Calculated properties

Within r2SCAN, GaSiW (space group P222) is found to have a formation enthalpy of -0.12 eV per atom.
Within r2SCAN, the neutral aluminum self-interstitial (Al_i) in AlLa2O6Sc (space group R3) (30-atom cell, from the pure elements) is found to have a defect formation energy of 2.34 eV.
Within r2SCAN+rVV10, Ag2Rb2SnTe4 (space group Ibam) is found to have a cell volume per atom of 34.5 Å³ per atom.
Within r2SCAN+rVV10 with HSE06 band edges, a PtSe2/MoTe2 heterobilayer is found to have a ΔE_c (PtSe2 relative to MoTe2) of -0.271 eV.